Computed values

Q: What does r2SCAN+U give for monoclinic magnesium cobalt oxide (MgCo4O8) (C2/m, monoclinic)?
A: The effective mass of electrons is 6.20 mₑ.